DFT results

Q: What does DFT-PBE give for La2Au2GeSn (P3m1)?
A: The unit cell volume (6 atoms) is 152.1 Å³.